With HSE06, we obtain for Sr2NF (space group #227) an electronic permittivity of 3.97, a refractive index of 1.99, a birefringence of 0.000, a reflectance below the gap of 0.110 and an electronic polarisability of 8.95 Å³ per formula unit. Calculations on Sr6SnO8 (space group Fm-3m) with HSE06 yield an electronic permittivity of 3.19, a refractive index of 1.79, a birefringence of 0.000, a reflectance below the gap of 0.080 and an electronic polarisability of 26.2 Å³ per formula unit. With r²SCAN, we obtain for ZrTiO4 (space group P2/c) an electronic permittivity of 5.66, an ionic permittivity of 22.9, a refractive index of 2.38, a birefringence of 0.164, a reflectance below the gap of 0.167 and an electronic polarisability of 9.24 Å³ per formula unit. Experiment gives ZrTiO4 (Pbcn) a refractive index of 2.2 (film, at 500 nm). Calculations on BaGaAlO4 (space group #5) with r²SCAN yield an electronic permittivity of 3.03, an ionic permittivity of 8.27, a refractive index of 1.74, a birefringence of 0.032, a reflectance below the gap of 0.073 and an electronic polarisability of 10.4 Å³ per formula unit. With HSE06, we obtain for Ni(SCN)2 (space group C2/m) an electronic permittivity of 4.15, a refractive index of 2.04, a birefringence of 0.576, a reflectance below the gap of 0.117 and an electronic polarisability of 13.4 Å³ per formula unit. With r²SCAN, we obtain for Ho2Ge2O7 pyrogermanate an electronic permittivity of 3.50, an ionic permittivity of 7.17, a refractive index of 1.87, a birefringence of 0.012, a reflectance below the gap of 0.092 and an electronic polarisability of 15.4 Å³ per formula unit. Calculations on BaSr2CaTe4 (space group P2/m) with r²SCAN and r²SCAN+rVV10 yield an electronic permittivity of 5.54, an ionic permittivity of 5.90, a refractive index of 2.35, a birefringence of 0.006, a reflectance below the gap of 0.163 and an electronic polarisability of 43.0 Å³ per formula unit. Calculations on SrCuScSeS2 (space group #63) with r²SCAN yield an electronic permittivity of 6.98, an ionic permittivity of 11.9, a refractive index of 2.64, a birefringence of 0.368, a reflectance below the gap of 0.203 and an electronic polarisability of 20.3 Å³ per formula unit.